DFT results

hexagonal Hf<sub>3</sub>CuAl<sub>3</sub>Si<sub>2</sub> (P-62m, hexagonal) / PBEsol / unit cell volume (9 atoms) 143.3 Å³
monoclinic FeRu<sub>2</sub>Co<sub>3</sub>Ni<sub>6</sub> (Cm, monoclinic) / MACE-MPA-0 (machine-learned potential) / unit cell volume (Z = 2) 278.8 Å³
tetragonal Sc<sub>6</sub>InN<sub>7</sub> (I4/mmm, tetragonal) / N12 / unit cell volume (28 atoms) 313.9 Å³
tetragonal MgLa<sub>2</sub>TiO<sub>6</sub> (P4/mmm, tetragonal) / SevenNet-l3i5 (machine-learned potential) / unit cell volume 122.3 Å³ / number of formula units Z 1